Computed values

At the HSE06+D3 level, LiO2Br (space group P42/ncm) ((001) in-plane biaxial strain of -2.4%) shows a theoretical minimum vertical band gap of 3.058 eV.
At the r2SCAN with HSE06 band edges level, H_i in Zn2YLaAs2O2 (space group P4mm) (in the growth limit that most favours this defect) shows a formation energy for E_F in the middle of the band gap of 1.79 eV.
According to r2SCAN, intermetallic ScSn (space group I41/amd) has an electron occupation of the 3d subshell per scandium atom of 1.9, a Sc 3d-band center vs. E_F (occupied states) of -1.60 eV, an electron occupation of the 5s subshell per tin atom of 1.5, a Sn 5s-band center vs. E_F (occupied states) of -7.43 eV, an electron occupation of the 5p subshell per tin atom of 3.0 and a Sn 5p-band center vs. E_F (occupied states) of -2.56 eV.
At the r2SCAN level, CaAu4Sb (space group F-43m) shows a formation enthalpy of -0.40 eV atom⁻¹.
According to r2SCAN, intermetallic ScMnCu4 (space group F-43m) has an imaginary part of the interband dielectric function at 0.5 eV of 96, an imaginary part of the interband dielectric function at 0.75 eV of 32, an imaginary part of the interband dielectric function at 1 eV of 15, an imaginary part of the interband dielectric function at 1.25 eV of 16, an imaginary part of the interband dielectric function at 1.5 eV of 15 and an imaginary part of the interband dielectric function at 2 eV of 17.
At the r2SCAN+rVV10 level, AgNH3I (space group P21/m) shows a ΔE(VB1–VB2) of 0.00 eV.
At the r2SCAN level, the yttrium zirconium sulfide Y6ZrS8 (space group Fm-3m) shows an electron occupation of the 4d subshell per yttrium atom of 2.1, an electron occupation of the 4d subshell per zirconium atom of 3.0, a Zr 4d-band center vs. E_F (occupied states) of -3.25 eV, an electron occupation of the 3p subshell per sulfur atom of 4.7 and a S 3p-band center vs. E_F (occupied states) of -5.14 eV.
At the r2SCAN level, intermetallic HfAu5 (space group C2/m) shows an unscreened Drude plasma frequency ħω_p of 5.16 eV, a smallest principal Drude plasma energy ħω_p of 4.65 eV, an energy of the lowest-lying plasmon of 11.02 eV, a percentage of solar radiation absorbed by an opaque slab of 43 %, a T_vis of a 10 nm film of 30 % and an energy width ΔE of the hyperbolic window of 0.00 eV.
At the r2SCAN level, intermetallic NbRuIrZn (space group F-43m) shows a stiffness coefficient c11 of 373 GPa, a stiffness coefficient c12 of 194 GPa and a stiffness coefficient c44 of 134 GPa.
At the r2SCAN level, the nickel zinc germanide Ni2ZnGe2 (space group P-3m1) shows an avg. Im ε_inter for λ from 800 to 2500 nm of 22.
According to r2SCAN+SOC, free holes in Ag2GeTeS2 (space group Imm2) (remark: The undoped crystal's own electrons and holes change the coefficient by 10 μV/K or more up to 10¹⁸ per cm³ at 600 K and up to 10¹⁹ at 900 K, and the second set's often at heavier doping and lower temperature too. Those values, of which some even have their sign reversed, hang on the gap, and on giving electrons and holes the same relaxation time. r2SCAN usually makes a gap too narrow. HSE06 gives these bands a gap of 0.97 eV) has a highest power factor normalised by the relaxation time at 300 K of 6.6 ×10¹⁰ W/(m K² s), a highest power factor normalised by the relaxation time at 600 K of 15 ×10¹⁰ W/(m K² s) and a highest power factor normalised by the relaxation time at 900 K of 24 ×10¹⁰ W/(m K² s).
According to r2SCAN+rVV10, Pm-3m BaNbO3(110) on F-43m SiGe(110) (remark: this method failed a lab check: work of separation) has an interfacial work of separation of 1.80 J/m².
At the r2SCAN with HSE06 band edges level, an Ag/InAs(001) Schottky junction (remark: this method failed a lab check: a barrier's change between two contacts on one III–V crystal; this method failed a lab check: a barrier's change between two nitrides or other such compounds on Si or Ge) shows an electron injection barrier of -0.361 eV and a hole injection barrier of 0.610 eV.
According to HSE06, the strontium thorium uranium nitride Sr3Th3UN8 (space group R-3m) has a theoretical band gap of 2.34 eV.
According to r2SCAN, Cu3InCr8S16 (space group R3m) has a Cr 3d-band center vs. E_F (occupied states) of -2.35 eV, an electron occupation of the 3p subshell per sulfur atom of 4.7 and a S 3p-band center vs. E_F (occupied states) of -3.39 eV.
At the r2SCAN level, VCoIrAl (space group F-43m) shows a magnetic moment of 0.50 μ_B/atom.
At the r2SCAN+rVV10 level, Pb(111) on HfC(110) (rock salt structure) shows an interfacial spacing d of 2.22 Å.
According to HSE06, the cesium iron bromide Cs3Fe2Br9 (space group R-3c) has a theoretical minimum vertical gap between the valence and conduction bands of 2.73 eV.
According to r2SCAN+rVV10 with HSE06 band edges, Fm-3m TaN(100) on Pnma YF3(010) (remark: this method failed a lab check: a barrier's change between two metals on one substrate) has an electron injection barrier of 2.16 eV and a hole injection barrier of 8.15 eV.
According to r2SCAN, B4NP2Sb (space group Pm) has a theoretical band gap of 0.00 eV.
According to r2SCAN+U, YMoO4 (space group C2/c) has a CBM effective mass of 1.30 m0.
At the r2SCAN level, the (0001) surface of Ba3CaNb2O9 (space group P-3m1) (ending in half a plane of Ca over Ba) shows an out-of-plane displacement of outer calcium atoms (positive away from the slab centre) of -0.17 Å.
According to r2SCAN, the magnesium rhodium indium boride Mg2Rh4In2B (space group I4/mmm) has a volume per atom of 15.1 Å³/atom.
At the r2SCAN+U level, the rhodium vanadium oxide Rh11VO18 (space group P-3) shows a volume per atom of 10.5 Å³/atom.
At the r2SCAN level, BaAl2SiS6 (space group P1) shows a clamped-ion dielectric permittivity ε(∞) of 4.65, an ionic dielectric constant of 6.98, a real part of the refractive index of 2.16, a n_max − n_min of 0.052, a R (below E_g) of 0.134 and a clamped-ion polarisability of 30.3 Å³ per formula unit.
According to r2SCAN, TaLiO2F2 (space group P21/c) has a ⟨q_Bader⟩(Li) of 0.92 e, a ⟨q_Bader⟩(Ta) of 3.12 e, a ⟨q_Bader⟩(O) of -1.23 e and a ⟨q_Bader⟩(F) of -0.79 e.
At the r2SCAN level, intermetallic PuAgGa (space group P-6m2) shows a magnetic moment of 1.83 μ_B/atom.
At the PET-OMat-S (machine-learned potential) level, intermetallic Ti2NbBi (space group P4/mmm) shows a volume per atom of 19.2 Å³/atom.
At the r2SCAN+rVV10 level, Cs2SiSe4 (space group C2/m) shows a frequency of the highest phonon mode of 518 cm^-1, a highest zone-center longitudinal optical phonon frequency of 518 cm^-1, an average phonon frequency of 142 cm^-1, a Debye temperature from the mean phonon frequency of 273 K, a largest gap in the phonon spectrum of 113 cm^-1 and a zero-point energy of 26.4 meV atom⁻¹.
At the r2SCAN+rVV10 level, the potassium manganese neptunium telluride K4MnNp3Te8 (space group R-3m) shows a magnetic moment of 1.00 μ_B/atom.
According to PBEsol+DMFT, the sodium manganese tin selenide Na2MnSnSe4 (space group I-4) has a maximum PM-phase persistent d-shell moment of 4.739 μ_B and a maximum short-time (τ = 0) d-shell moment of 4.767 μ_B.
According to r2SCAN, the lanthanum rhodium germanide LaRhGe (space group I41md) has a bulk modulus B of 102 GPa.